Within r2SCAN meta-GGA, the B1 YN (110) surface (outermost layer a half-occupied layer of YN, subsurface YN) is found to have a directionally averaged tensile surface stress of 0.7 N/m.
Within HSE06 hybrid DFT, TlMnInI4 [P2_1/m] is found to have a calculated band gap of 3.10 eV.
Ni2TiGa [P6_3/mmc] was studied in r2SCAN meta-GGA, where its Ni-3d N(EF) per eV per Ni atom equals 0.41, its Ti-3d N(EF) per eV per Ti atom equals 0.95, its Ga-4s N(EF) per eV per Ga atom equals 0.019 and its Ga-4p N(EF) per eV per Ga atom equals 0.51.
AcAg2O4 [C2/c] was studied in r2SCAN meta-GGA, where its electron effective mass for density of states calculations equals 3.4 m0, its effective DOS Nc (T = 300 K) equals 1.6e+20 per cm³, its energy distance to the next-lowest conduction band with the same spin orientation equals 0.13 eV, its hole mass equals 14 m0, its density-of-states mass md* for holes equals 14 m0 and its hole effective density of states (Nv) at 300 K equals 1.4e+21 per cm³.
Within r²SCANh, Mg6HfV2O10 [P21/m] is found to have a cell volume per atom of 10.1 A^3/atom.
As-site C in CdIn4As4S [R3m] (site 3a: 0 0 0.75) was studied in HSE06 hybrid DFT, where its transition level ε(0/-) measured from the VBM equals 0.04 eV and its transition level ε(0/-) measured down from the CBM equals 0.44 eV.
Sr2BiIn3O8 [R3m] was studied in r2SCAN meta-GGA, where its largest linear electro-optic coefficient equals 7.24 pm/V, its maximum electro-optic figure of merit n³r equals 58.2 pm/V and its largest n³r divided by the dielectric constant along the field equals 6.07 pm/V.
Within rev-vdW-DF2, Zn5AuCu2 [I4/mmm] (with the lattice vectors of Pd5AuCu2) is found to have a near-Fermi-level density of states (DOS, window half-width ≈ 0.2 eV) of 0.258 states/eV per atom.